| compound | space group | case | functional | remark | result |
|---|---|---|---|---|---|
| MnCuAs | P4/nmm | -3% biaxial strain in the (001) plane, other dimensions held | CHGNet 0.3.0 (machine-learned potential) | not the ground state | lowest optical phonon at the zone centre (negative if imaginary) 56.69 cm⁻¹ |
| KYHP3O10 | P-1 | - | r²SCAN + SOC | - | valence spin splitting 0.00 meV; valence spin splitting coefficient α 0.00 eV Å; conduction spin splitting 0.00 meV; conduction spin splitting coefficient α 0.00 eV Å |